Crystal; Space group; Functional; Result
Y3AuC; Pnma; r²SCAN; site moments (C) -0.03 μB
PuTiI₄; C2/m; r²SCAN+U+rVV10; "site moments (Pu) 5.43 μB; site moments (Ti) 1.84 μB"
Cs2TlPdF6; Fm-3m; r²SCAN; site moments (Pd) 0.68 μB
TlPbRuCl₆; P3̄1c; r²SCAN+rVV10; site moments (Ru) 0.72 μB
Ag₄CuCl₇; Cm; r²SCAN+U+rVV10; site moments (Cu) 0.55 μB
MgTi4Co5; P4/mmm; r²SCAN; site moments (Mg) -0.07 μB
C₆H₈Cl₂CuN₄; P1̄; r²SCAN+rVV10; site moments (Cu) 0.63 μB
PbNp(PO₄)₂; R3̄; r²SCAN+U; site moments (Np) 2.65 μB
C₁₇H₁₁CoN₃O₄; Pc; r²SCAN+rVV10; site moments (Co) 2.53 μB
CsMnSbCl₆; P312; r²SCAN+U+rVV10; site moments (Mn) 4.50 μB
Li₂Ti₂RhIrGa₂; P4̄m2; r²SCAN; "site moments (Ti) 0.49 μB; site moments (Ga) 0.04 μB"
potassium vanadyl phosphate; P2₁2₁2₁; r²SCAN+U; site moments (V) 0.71 μB
ordered Cs₀.₅Rb₀.₅VCl₄; R3̄; r²SCAN+U+rVV10; site moments (V) 1.66 μB
Na₄Np₃TaN₈; R3̄m; r²SCAN; site moments (Np) 1.95 μB
CoTi₄(PO₄)₆; R3̄; r²SCAN+U; site moments (Co) 2.69 μB
CoNi₂Zn₃; Cmmm; r²SCAN; site moments (Co) 1.60 μB
Ra2SrReO6; R-3; r²SCAN; site moments (Re) 0.44 μB
FrEuMo2O8; P-3m1; r²SCAN+U; site moments (Eu) 5.91 μB
Ba₃CrU₂O₉; Cm; r²SCAN+U; site moments (Cr) 2.44 μB
Ba₈IrPt₂In; P2/m; r²SCAN; site moments (In) 0.07 μB
V₆FePt; Amm2; r²SCAN; "site moments (Fe) 2.58 μB; site moments (Pt) 0.09 μB"
C12H38CuN16O12; P-1; r²SCAN+rVV10; site moments (Cu) 0.59 μB
Cr₂Fe₂₁B₆; Fm3̄m; r²SCAN; "site moments (Cr) -3.02 μB; site moments (B) -0.20 μB"
Rb₂UBr₆; P2₁/c; r²SCAN+U; site moments (U) 1.96 μB